{"formula": "Sc₂Zr₂N₃", "sg": "No. 12", "xc": "r²SCAN", "width of hyperbolic range [eV]": 0.00, "mean interband ε2 from 800 to 2500 nm": 24}
{"formula": "Ce₂Ru₂Al", "case": "(010)-oriented film, about 10 Å thick", "xc": "HSE", "calculated band gap [eV]": 0.00}
{"formula": "PdCu2", "sg": "C2/m", "case": "+2.4% uniaxial strain along [100]", "xc": "r²SCAN", "lowest optical phonon at the zone centre (negative if imaginary) [cm⁻¹]": 105.4}
{"formula": "Ba₃As₂O₈(0001)/SnSe₂(0001)", "xc": "r2SCAN+rVV10", "work of separation [J/m²]": 0.25, "shortest distance across [Å]": 3.38, "interface dipole [eV]": -0.64}
{"formula": "Sc₁₅In₃₂AlO₇₂", "sg": "No. 143", "xc": "r²SCAN", "energy of formation [eV per atom]": -2.46}
{"formula": "Pt₂Te₃(0001)/SiC(110) [F4̄3m]", "xc": "r2SCAN+rVV10", "remark": "this method failed a lab check: work of separation", "work of separation [J/m²]": 0.57}
{"formula": "(112̄0)-oriented Ca₃SeC₃ surface", "sg": "No. 187", "case": "10.1 Å film", "xc": "LDA", "surface ionization energy [eV]": 3.49}
{"formula": "VMoP₂", "sg": "No. 194", "case": "on the lattice of MnMoP2", "xc": "r²SCAN", "elastic constant C33 [GPa]": 442.8, "elastic constant C44 [GPa]": 213.0, "Poisson's ratio (Hill average)": 0.236, "longitudinal speed of sound in a polycrystal [km/s]": 7.817, "transverse speed of sound in a polycrystal [km/s]": 4.595, "elastic Debye temperature [K]": 631.8}
{"formula": "Fe₄Rh₅Pt", "sg": "No. 123", "xc": "r²SCAN", "permittivity at 633 nm (ε1)": 1.4, "permittivity at 633 nm (ε2)": 28}
{"formula": "Cs3RbN6Br2", "sg": "P4", "xc": "r²SCAN", "volume [Å³ per atom]": 27.0}
{"formula": "KPb2LaSe4", "sg": "P2/m", "xc": "r2SCAN+rVV10 shifted to the HSE06 gap", "calculated onset above band gap [eV]": 0.50, "onset of direct absorption at 10 per μm [eV]": 3.01, "direct absorption at 589 nm [per μm]": 0.25, "efficiency of an ideal solar cell 0.5 μm thick by direct absorption [%]": 14.1}
{"formula": "(011)-oriented W₃Mo surface", "sg": "No. 71", "case": "outermost layer half a layer of Mo, subsurface W", "xc": "r²SCAN", "work function [eV]": 3.65}